Q: What does HISS give for CaSiS3 [Pm-3m]?
A: The conventional cell volume is 94.95 Å³, the number of formula units Z is 1 and the volume per atom is 18.99 Å³.

Task: estimate the r2SCAN+U result for NbV4O5 [#12].
Answer: conventional cell volume (Z = 2) 208.6 Å³

Q: What does r2SCAN+rVV10 give for LiTlCdTe2 [#12]?
A: The conventional cell volume (20 atoms) is 613.0 Å³.

Q: What does rev-vdW-DF2 give for Hg3Ti5Br10 [P3m1]?
A: The conventional cell volume is 429.8 Å³, the number of atoms in the cell is 18 and the volume per atom is 23.88 Å³.

Q: What does r2SCAN+rVV10 give for TlSbSe2 [#6]?
A: The conventional cell volume is 117.1 Å³, the number of formula units Z is 1 and the volume per atom is 29.27 Å³.

Task: estimate the optPBE-vdW result for RuB (ruthenium monoboride) [#187].
Answer: conventional cell volume 20.60 Å³, number of atoms in the cell 2 and volume per atom 10.30 Å³

Q: What does DFT-PBE give for Ni2AgSn [Fm-3m]?
A: The conventional cell volume (Z = 4) is 237.4 Å³.

Task: estimate the PBEsol+D3 result for RbCuC2 [#123].
Answer: conventional cell volume 95.67 Å³ and number of formula units Z 1

Task: estimate the r2SCAN+rVV10 result for Pt2In2Te5 [#10].
Answer: conventional cell volume (Z = 1) 290.4 Å³

Task: estimate the DFT (LDA) result for CuAu-ordered Ga2PAs [P-4m2].
Answer: conventional cell volume 84.65 Å³ and number of formula units Z 1

Q: What does DFT (r2SCAN) give for CaSnO3 [R-3]?
A: The conventional cell volume (hexagonal axes, 30 atoms) is 401.2 Å³.

Q: What does BEEF-vdW give for BaCaPF [#129]?
A: The conventional cell volume is 213.1 Å³ and the number of formula units Z is 2.

Q: What does DFT (r2SCAN) give for Ag9Cu [#12]?
A: The conventional cell volume is 335.3 Å³ and the number of formula units Z is 2.

Task: estimate the MACE-MPA-0 (machine-learned potential) result for BaPdO3 [#12].
Answer: conventional cell volume (20 atoms) 312.9 Å³

Task: estimate the GFN1-xTB (tight binding) result for TaSi3C2Ge2 [P3m1].
Answer: conventional cell volume 116.5 Å³, number of formula units Z 1 and volume per atom 14.57 Å³

Task: estimate the DFT-PBEsol result for Ti2Cr2AlC3 [P63/mmc].
Answer: conventional cell volume (16 atoms) 167.2 Å³

Q: What does PET-MAD-S 1.6 (machine-learned potential) give for Ta3MoO6 [#146]?
A: The conventional cell volume (hexagonal axes, Z = 3) is 339.3 Å³.

Task: estimate the DFT (r2SCAN) result for BaPbSc4O8 [#6].
Answer: conventional cell volume 256.6 Å³, number of formula units Z 1 and volume per atom 18.33 Å³

Task: estimate the DFT (r2SCAN) result for TaMoMnFe3 [#186].
Answer: conventional cell volume 158.8 Å³ and number of atoms in the cell 12

Q: What does DFT (LDA) give for MnFe [#221]?
A: The conventional cell volume is 20.68 Å³ and the number of atoms in the cell is 2.

Q: What does SevenNet-l3i5+D3(BJ) (machine-learned potential) give for ordered Mg0.5Cd0.5Te [#122]?
A: The conventional cell volume is 540.9 Å³ and the number of atoms in the cell is 16.

Q: What does DFT (r2SCAN) give for SnCdSSe [#160]?
A: The conventional cell volume (hexagonal axes) is 286.6 Å³, the number of formula units Z is 3 and the volume per atom is 23.88 Å³.

Task: estimate the DFT (r2SCAN) result for Ag2SiSe3 [Cmc21].
Answer: conventional cell volume 593.8 Å³, number of formula units Z 4 and volume per atom 24.74 Å³

Task: estimate the PET-OMAD-S (machine-learned potential) result for TiVGa5 [#26].
Answer: conventional cell volume (Z = 2) 216.0 Å³

Q: What does DFT (LDA) give for beta-lead fluoride?
A: The conventional cell volume is 195.7 Å³ and the number of formula units Z is 4.

Task: estimate the r2SCAN+D4 result for Cu2WSe4 [I-42m].
Answer: conventional cell volume (Z = 2) 332.4 Å³

Task: estimate the DFT-PBEsol result for CdSiP2 (cadmium silicon phosphide) [#122].
Answer: conventional cell volume (Z = 4) 335.2 Å³

Task: estimate the DFT (r2SCAN) result for In3GaO6 [Ia-3].
Answer: conventional cell volume (80 atoms) 980.8 Å³

Task: estimate the DFT-PBEsol result for AgInCu [Imm2].
Answer: conventional cell volume 98.79 Å³ and number of atoms in the cell 6

Q: What does DFT-PBEsol give for CaZnO2 [#166]?
A: The conventional cell volume (hexagonal axes) is 274.8 Å³, the number of formula units Z is 6 and the volume per atom is 11.45 Å³.

Q: What does DFT-PBEsol give for Ba5SrS4O2 [#12]?
A: The conventional cell volume is 653.2 Å³ and the number of formula units Z is 2.

Q: What does WC give for CaZnBr2 [#166]?
A: The conventional cell volume (hexagonal axes, 12 atoms) is 433.6 Å³ and the volume per atom is 36.13 Å³.